Calculated properties

r²SCAN+rVV10 gives K2Ni3Te4 [No. 69] a volume of 26.9 Å³/atom.
GGA-PBEsol gives RbRhS2 [No. 166] a lowest optical phonon at the zone centre (negative if imaginary) of 83.98 cm⁻¹.
HSE06 + SOC predicts that holes in Al2GeO4 [Ama2] has a Seebeck coefficient at 900 K (doping 1e+18 per cm³) of 814 μV/K, a Seebeck coefficient at 900 K (doping 1e+19 per cm³) of 616 μV/K, a Seebeck coefficient at 900 K (doping 1e+20 per cm³) of 418 μV/K and a Seebeck coefficient at 900 K (doping 1e+21 per cm³) of 222 μV/K.
r2SCAN meta-GGA predicts that a neutral vanadium antisite on the Ir site in TiV2Ir [No. 131] (32-atom cell) has a mean outward shift of the defect site's first shell of neighbours of -0.008 Å and a largest shift of a host atom of 0.031 Å.
r2SCAN meta-GGA gives TiNbRu [No. 63] an elastic constant (C44) of 123 GPa, an elastic constant (C55) of 81.2 GPa and an elastic constant (C66) of 87.0 GPa.
r2SCAN meta-GGA predicts that the (100) surface of Sr3Zn4Ge4 [Immm] (ending in Sr3Zn4Ge4 over Sr3Zn4Ge4) has a tensile surface stress averaged over directions of 0.9 N/m.
DFT-LDA predicts that L21 Co2FeAl has a magnetic moment of 1.18 μB/atom. As measured, Co2FeAl (Fm-3m) has a saturation moment per atom of 1.38 μB (at 4.2 or 5 K).
r2SCAN meta-GGA gives Sr3AgAu2 [No. 65] an electrons per atom (filled shells, Ag 4d) of 9.9, a band centre from the Fermi level (filled shells, Ag 4d) of -5.02 eV, an electrons per atom (filled shells, Au 5d) of 9.9 and a band centre from the Fermi level (filled shells, Au 5d) of -4.59 eV.